Formula	Symmetry	Case	Functional	Total magnetic moment per atom [Bohr magnetons per atom]
PdF$_2$ (palladium difluoride)	P2$_1$/c, #14	-	r2SCAN meta-GGA	0.00
ZrTa3C4	Pm-3m	-	r2SCAN meta-GGA	0.00
Ti2VSn2S10	C2/m	sheet, 1 layer	r2SCAN+D3(BJ)	0.07
MnTe$_2$ (manganese ditelluride)	Cmce, #64	biaxial ε$_∥$ = +1.6%, (001) plane	DFT-LDA	0.77